Simulation summary

NaCl-type HfC (under biaxial strain of -1% in the (110) plane) was studied in PET-OMat-S (machine-learned potential), where its E(ε) − E(0) equals 3.996 meV atom⁻¹ and its average in-plane normal stress (+ tensile, − compressive) equals -5.188 GPa. TiTeS in P3m1, No. 156 was studied in r²SCAN+D4, where its theoretical density equals 4.84 g cm⁻³, its ΔE vs. competing phases equals 14 meV atom⁻¹ and its DOS at EF equals 0.32 per eV per atom.